Simulation summary

Formula, Space group, Method, Result
In2Ga5P7, R3m, GFN1-xTB (tight binding), cell volume V (hexagonal axes) 977.2 Å³; number of formula units Z 3
TaNbO5, C2/m, DFT-PBEsol, cell volume V (Z = 4) 385.3 Å³
15R-carborundum, -, PW91, "cell volume V (hexagonal axes, 30 atoms) 320.2 Å³"
TaNbPdNi, P4mm, rSCAN, cell volume V 61.64 Å³; number of atoms in the cell 4
wurtzite beryllia, -, Tersoff (force field), cell volume V (Z = 2) 29.66 Å³; volume per atom 7.415 Å³
NaTlS2, R-3m, DFT (r2SCAN), "cell volume V (hexagonal axes, Z = 3) 266.9 Å³"
Zr2SSe2Te, P3m1, PBE+D3(BJ), cell volume V (12 atoms) 296.4 Å³
ScInTe3, Cmc21, r²SCAN+rVV10, cell volume V 660.2 Å³; number of formula units Z 4
LiMoOsGa, F-43m, r²SCAN+SOC, cell volume V 219.7 Å³; number of formula units Z 4
SrPtAuAl5, Imm2, DFT-PBEsol, cell volume V 304.2 Å³; number of atoms in the cell 16
MgCrO4, P-1, DFT (r2SCAN), cell volume V 166.4 Å³; number of atoms in the cell 12; volume per atom 13.87 Å³
Ba2Y2O5, C2/m, DFT-PBEsol, cell volume V (18 atoms) 305.0 Å³
CrCoP, Pnma, DFT (r2SCAN), cell volume V 137.8 Å³; number of atoms in the cell 12
CsBrF6 (caesium hexafluorobromate), R-3m, DFT (r2SCAN), "cell volume V (hexagonal axes, Z = 3) 450.9 Å³"
SiZrO4, R-3m, DFT-PBEsol, cell volume V (hexagonal axes) 168.6 Å³; number of atoms in the cell 18
CrRh5Cu2, I4/mmm, DFT (r2SCAN), cell volume V (16 atoms) 210.1 Å³
ZrGe2, P6222, MS-B86bl, cell volume V (9 atoms) 161.6 Å³
CsB3O3F2(OH)2, P21/c, DFT (r2SCAN), cell volume V 676.0 Å³; number of atoms in the cell 52
Ti4Zn3, P6/mmm, DFT (r2SCAN), cell volume V 107.5 Å³; number of formula units Z 1
MgTiPtIr, F-43m, SOGGA11, cell volume V 247.0 Å³; number of formula units Z 4
Ga5Al3N8, R3m, DFT-PBEsol, cell volume V (hexagonal axes) 530.1 Å³; number of formula units Z 3
Pd15AuBi4, P4/mmm, DFT (r2SCAN), cell volume V (20 atoms) 338.0 Å³
Bi2FeCrO6 (bismuth iron chromium oxide), R3, hybrid DFT (HSE06), cell volume V (hexagonal axes) 367.2 Å³; number of formula units Z 3
NiAuPbSn, P3m1, DFT (r2SCAN), cell volume V 82.48 Å³; number of atoms in the cell 4
SrCa2SnO, P4/mmm, LC-ωPBE, cell volume V 119.6 Å³; number of formula units Z 1
TiGeO4, F-43m, rigid-ion Morse (force field), cell volume V 528.4 Å³; number of atoms in the cell 24
Ba2IrO6, Fm-3m, DFT-PBEsol, cell volume V 527.3 Å³; number of atoms in the cell 36
Y3C2I, P-3m1, MACE-MPA-0 (machine-learned potential), cell volume V 128.7 Å³; number of formula units Z 1
MnNi4Si6, I-42m, DFT-PBEsol, cell volume V 287.9 Å³; number of atoms in the cell 22; volume per atom 13.09 Å³
Ba2SrSeO6, Fm-3m, DFT (r2SCAN), cell volume V (Z = 4) 588.4 Å³; volume per atom 14.71 Å³
CdHgZn2Te4, Cm, PET-OMat-S (machine-learned potential), cell volume V (16 atoms) 526.1 Å³
RuCoNiAl6, P3m1, DFT-PBE, cell volume V 141.8 Å³; number of atoms in the cell 9